crystal & space group & method & remark & highest optical phonon frequency at Γ [1/cm] \\
\hline
Ir3Ge & #225 & SevenNet-l3i5 (machine-learned potential) & without LO-TO splitting & 72 \\